Simulation summary

monoclinic vanadium trioxide
functional: Boltzmann equation in the hybrid HSE06
remark: without scattering by spins
HSE06 Boltzmann-transport lattice thermal conductivity anisotropy (highest/lowest direction) at 300 K: 1.12
LTC in the most thermally resistive direction at 300 K from the phonon Boltzmann equation at the HSE06 level: 20.89 W/m-K
κ<sub>l</sub>,avg (HSE06, T = 300 K): 22.0 W/m-K